ZrTi2ZnN in #123 / r2SCAN / optical reflectivity R at 450 nm 55 % / optical reflectivity R at 550 nm 53 % / optical reflectivity R at 633 nm 52 % / optical reflectivity R at 650 nm 52 %